Pd4SrSi2 (space group No. 136)
functional: r²SCAN
mean Bader basin volume (Sr): 16.6 Å³
mean Bader basin volume (Pd): 18.4 Å³
mean Bader basin volume (Si): 14.3 Å³

AuPd8Fe2 (space group No. 12)
functional: r²SCAN
plasma frequency: 4.48 eV
rms Fermi velocity: 4.26 ×10⁵ m/s
resistivity times mean free path: 14.6 ×10⁻¹⁶ Ω m²
lowest plasma frequency: 4.19 eV
highest plasma frequency: 4.92 eV
resistivity times mean free path along best axis: 13.1 ×10⁻¹⁶ Ω m²

MnMgO2 (space group No. 11)
functional: HSE
sizes of the largest moments within atomic spheres (Mn): 4.23 μB

MgZn3Te4 (space group I-42m)
functional: r2SCAN+rVV10 and r2SCAN
largest shear thickness coupling k2: 0.0 %
largest clamped film e31f: 0.01 C/m²
largest harvesting figure: 0 GPa

BaLiSb (space group No. 129)
functional: PET-MAD-S 1.6 (machine-learned potential)
lowest optical phonon at the zone centre (negative if imaginary): 63.00 cm⁻¹

AlGaIr2 (space group No. 225)
functional: r²SCAN
density: 14.67 g/cm³
energy above competing phases: 16 meV/atom
cohesive energy: 5.89 eV/atom
states at Fermi level: 0.24 per eV per atom

InPt8La3 (space group No. 160)
functional: r²SCAN
states at the Fermi level per eV per atom of its element (La 5d): 0.56
states at the Fermi level per eV per atom of its element (La 4f): 0.091
states at the Fermi level per eV per atom of its element (Pt 5d): 0.31
states at the Fermi level per eV per atom of its element (In 5s): 0.053
states at the Fermi level per eV per atom of its element (In 5p): 0.74

MoTi2Se2Te4 (space group No. 156), keeping the Ta2MoSe2Te4 lattice
functional: OFR2
density of states within about 0.2 eV of the Fermi level: 0.322 states/eV per atom